Calculated properties

compound & space group & theory & result \\
\hline
LiSbS₂ & Pnma & MACE-MPA-0+D3(BJ) (machine-learned potential) & unit cell volume 341.5 Å³; number of atoms in the cell 16 \\
SrRu₂GeAs & I4mm & LDA & unit cell volume 183.1 Å³; number of formula units Z 2 \\